Computed values

[r²SCAN] WO2(TeO3) (Cc): cell volume V (28 atoms) = 395.1 Å³
[r²SCAN] Au4InSb (F-43m): cell volume V (Z = 4) = 494.7 Å³
[PET-OMat-S (machine-learned potential)] BiFeO3 (R3m): cell volume V (hexagonal axes) = 202.5 Å³, number of atoms in the cell = 15
[MACE-MPA-0 (machine-learned potential)] In6P3SbAs2 (Cm): cell volume V (Z = 2) = 696.2 Å³
[HSE06] LaRhSn3 (I4mm): cell volume V = 248.0 Å³, number of formula units Z = 2
[r²SCAN] Na2Y2O(BO3)2 (P21/c): cell volume V = 594.4 Å³, number of formula units Z = 4, volume per atom = 11.43 Å³
[r²SCAN] C15b Laves phase CaMgNi4: cell volume V = 335.0 Å³, number of atoms in the cell = 24
[r²SCAN+rVV10] Rb4Tl4BaO5 (I4/m): cell volume V = 711.2 Å³, number of atoms in the cell = 28
[r²SCAN+rVV10] Lu2S3 (Fddd): cell volume V (80 atoms) = 1890 Å³
[GGA-PBEsol] PtCu (P-6m2): cell volume V (2 atoms) = 26.88 Å³, volume per atom = 13.44 Å³
[LDA] ScAg5Si (P4/mmm): cell volume V (Z = 1) = 120.7 Å³
[r²SCAN+rVV10] La3SnTe2 (Immm): cell volume V (12 atoms) = 413.9 Å³